GeNbNi in #62
functional: DFT-PBEsol
cell volume V: 167.0 Å³
number of atoms in the cell: 12
volume per atom: 13.92 Å³

HfO4V in #13
functional: r2SCANh
cell volume (12 atoms): 122.3 Å³

Hf3O20Ti7 in #14
functional: DFT-HSE06
unit cell volume: 658.8 Å³
number of formula units Z: 2
volume per atom: 10.98 Å³

galena (PbS) in Fm-3m
functional: r2SCAN+SOC
volume of the conventional unit cell (8 atoms): 210.7 Å³
volume per atom: 26.34 Å³

YSc2Al3N6 in P-3m1
functional: r2SCAN+rVV10
cell volume V (Z = 1): 123.4 Å³
volume per atom: 10.28 Å³

HfSe4Zr in #88
functional: PET-OMAD-S (machine-learned potential)
unit cell volume (24 atoms): 565.9 Å³

alpha′-NaO5V2
functional: revPBE+D3
volume of the conventional unit cell: 192.6 Å³
number of atoms in the cell: 16

Ag3PS4 in Pmn21
functional: DFT-PBEsol
conventional cell volume: 329.6 Å³
number of formula units Z: 2
volume per atom: 20.60 Å³

Cd3Sc in #194
functional: DFT-r2SCAN
volume of the unit cell (8 atoms): 168.9 Å³

Co2Fe2Pd in #139
functional: EAM (force field)
cell volume V (10 atoms): 119.8 Å³
volume per atom: 11.98 Å³

LuAlO3 (LuAP) in #167
functional: DFT-r2SCAN
volume of the unit cell (hexagonal axes, 30 atoms): 296.1 Å³

BCo3N3 in #123
functional: SevenNet-0 (machine-learned potential)
remark: not the ground state
volume of the conventional unit cell (Z = 1): 65.62 Å³

LiO4Ti2 spinel
functional: r2SCAN0
unit cell volume: 594.2 Å³
number of atoms in the cell: 56
volume per atom: 10.61 Å³

CoNi2Si6 in #164
functional: DFT-PBEsol
cell volume V: 114.5 Å³
number of formula units Z: 1
volume per atom: 12.72 Å³

antiperovskite Sr3PbO in Pm-3m
functional: r2SCAN0
remark: doubtful: the cell isn't fully relaxed
cell volume (5 atoms): 137.1 Å³
volume per atom: 27.43 Å³

D88 Ge3Mn5
functional: DFT-PBEsol
volume of the unit cell (Z = 2): 207.7 Å³
volume per atom: 12.98 Å³

HfPd2Zr in #47
functional: DFT-HSE06
unit cell volume (4 atoms): 74.09 Å³

Ta2W in #2
functional: DFT-r2SCAN
cell volume V: 103.5 Å³
number of atoms in the cell: 6

InSTeY in #160
functional: DFT-PBEsol
conventional cell volume (hexagonal axes): 343.1 Å³
number of atoms in the cell: 12
volume per atom: 28.59 Å³

As4MgSn2Zn in #42
functional: DFT-r2SCAN
unit cell volume: 843.6 Å³
number of formula units Z: 4

4H-silver iodide
functional: r2SCAN+D3(BJ)
unit-cell volume (Z = 4): 255.9 Å³
volume per atom: 31.99 Å³

RbAsF6 (rubidium hexafluoroarsenate) in #148
functional: DFT-r2SCAN
volume of the unit cell (hexagonal axes, 24 atoms): 360.5 Å³

GeHgV6 in #200
functional: DFT-PBEsol
unit-cell volume: 111.2 Å³
number of formula units Z: 1

GdC in Fm-3m
functional: DFT-PBEsol
unit cell volume (Z = 4): 130.9 Å³
volume per atom: 16.36 Å³

GaSiSnY in #123
functional: r2SCAN+SOC
unit cell volume (8 atoms): 169.1 Å³

La4PSn in #123
functional: MS2
cell volume V (Z = 1): 193.6 Å³

cubic germanium telluride
functional: DFT-PBEsol
unit cell volume: 206.4 Å³
number of atoms in the cell: 8
volume per atom: 25.80 Å³

AuSc2Sn in #139
functional: DFT-r2SCAN
conventional cell volume (Z = 2): 164.5 Å³

N3Ta4 in #139
functional: DFT-HSE06
unit cell volume: 163.2 Å³
number of atoms in the cell: 14
volume per atom: 11.66 Å³

STe7W4 in #156
functional: BEEF-vdW
cell volume: 310.8 Å³
number of formula units Z: 1

Ba4CoGa8Ni3 in #8
functional: DFT-r2SCAN
volume of the unit cell: 699.3 Å³
number of formula units Z: 2

Co3Mo4 in #191
functional: SOGGA
unit cell volume (7 atoms): 89.78 Å³
volume per atom: 12.83 Å³